Computed values

When Fe3Ni3Ga2 [Pmmm] is calculated with r2SCAN, the formation energy relative to the convex hull is 50 meV atom⁻¹, the cohesion energy is 4.39 eV/atom, the electronic DOS g(E_F) is 0.44 per eV per atom, the γ_bare is 8.32 mJ/(mol K²) and the crystal density is 8.52 g/cm^3.
We ran PBEsol+DMFT on the (10-10) Ta2NbC3 surface [P-3m1] (8.2 Å film) and found that its linear specific heat coefficient γ is 3.930 mJ/(mol K²).